Crystal  Method  Result
rhombohedral RbYS2(10-14) with an orthorhombic iron monoboride (110) overlayer  r2SCAN+rVV10  minimum atom–atom distance between film and substrate 2.28 Å; interface dipole (ID) 1.60 eV
tetragonal InGaSb2(001) [zincblende (100)] with a tetragonal iron platinum (001) overlayer  r2SCAN+rVV10  minimum atom–atom distance between film and substrate 2.54 Å; interface dipole (ID) 0.786 eV
rhombohedral bismuth telluride (0001) with a bcc radium(111) overlayer  r2SCAN+rVV10  minimum atom–atom distance between film and substrate 3.36 Å
titanium dioxide (100) (P4_2/mnm) with a delafossite PtCoO2(01-12) overlayer  r2SCAN+rVV10  minimum atom–atom distance between film and substrate 1.82 Å; interface dipole (ID) -0.43 eV
trigonal CaCd2P2(0001) with a cubic titanium carbide (100) overlayer  r2SCAN+rVV10  minimum atom–atom distance between film and substrate 2.41 Å; interface dipole (ID) 0.42 eV
rock-salt sodium iodide (100) with an α-Ga(100) overlayer  r2SCAN+rVV10  minimum atom–atom distance between film and substrate 3.32 Å; interface dipole (ID) 0.26 eV
rhombohedral cadmium cyanamide (01-12) with a hexagonal tungsten mononitride (10-10) overlayer  r2SCAN+rVV10  minimum atom–atom distance between film and substrate 2.12 Å; interface dipole (ID) 0.927 eV
cubic carbon(100) with an orthorhombic LiC(011) overlayer  r2SCAN+rVV10  minimum atom–atom distance between film and substrate 1.47 Å; interface dipole (ID) -3.02 eV
rhombohedral neodymium aluminate (10-11) with an orthorhombic palladium tetrafluoride (010) overlayer  r2SCAN+rVV10  minimum atom–atom distance between film and substrate 1.72 Å
hexagonal zinc oxide (11-20) with a cubic LaRh2(100) overlayer  r2SCAN+rVV10  minimum atom–atom distance between film and substrate 2.31 Å; interface dipole (ID) -1.97 eV
tetragonal PZT 50/50 (110) [perovskite (100)] with a hexagonal strontium(10-11) overlayer  r2SCAN+rVV10  minimum atom–atom distance between film and substrate 2.51 Å
silica(100) (P4_12_12) with a cubic iron(110) overlayer  r2SCAN+rVV10  minimum atom–atom distance between film and substrate 2.02 Å
monoclinic arsenic triselenide (010) with a bcc vanadium(100) overlayer, coincidence cell 2  r2SCAN+rVV10  minimum atom–atom distance between film and substrate 2.38 Å; interface dipole (ID) -0.922 eV
cubic lead sulfide (110) with an orthorhombic cobalt digermanide (110) overlayer  r2SCAN+rVV10  minimum atom–atom distance between film and substrate 2.16 Å
orthorhombic cesium peroxide (011) with a tetragonal dicobalt boride (101) overlayer  r2SCAN+rVV10  minimum atom–atom distance between film and substrate 3.37 Å; interface dipole (ID) 2.83 eV
tetragonal tin dioxide (100) with a δ-NbN(100) overlayer  r2SCAN+rVV10  minimum atom–atom distance between film and substrate 1.86 Å; interface dipole (ID) -2.97 eV
orthorhombic Si2CN4(100) with a tetragonal Ta2Ni(110) overlayer  r2SCAN+rVV10  minimum atom–atom distance between film and substrate 2.06 Å; interface dipole (ID) -1.07 eV
orthorhombic antimony trisulfide (100) with a monoclinic niobium diarsenide (001) overlayer  r2SCAN+rVV10  minimum atom–atom distance between film and substrate 2.37 Å; interface dipole (ID) -0.72 eV
cubic gallium arsenide (110) with a L12 NbIr3(110) overlayer  r2SCAN+rVV10  minimum atom–atom distance between film and substrate 2.31 Å; interface dipole (ID) -0.02 eV
cubic germanium(110) with a monoclinic zirconium tritelluride (001) overlayer, coincidence cell 2  r2SCAN+rVV10  minimum atom–atom distance between film and substrate 3.01 Å; interface dipole (ID) -0.0425 eV
Fm-3m ZrN(100) on Immm K2PtS2(013), fit 2  r2SCAN+rVV10  minimum atom–atom distance between film and substrate 2.70 Å; interface dipole (ID) -0.172 eV
orthorhombic Ba3P4(010) with a hexagonal praseodymium(0001) overlayer  r2SCAN+rVV10  minimum atom–atom distance between film and substrate 2.79 Å; interface dipole (ID) 0.93 eV
trigonal silica(01-11) with a monoclinic magnesium metavanadate (001) overlayer  r2SCAN+rVV10  minimum atom–atom distance between film and substrate 1.63 Å
cubic SiC2N4(110) with a cubic Co2MnSi(110) overlayer  r2SCAN+rVV10  minimum atom–atom distance between film and substrate 1.93 Å; interface dipole (ID) 0.63 eV